DFT results

With DFT-PBEsol, we obtain for tetragonal perovskite KNbO₃ (under uniaxial strain of -4.5% in the [001] direction) (remark: doubtful: two programs disagree under PBEsol) a stress along the uniaxial loading direction (positive for tension) of -11.63 GPa.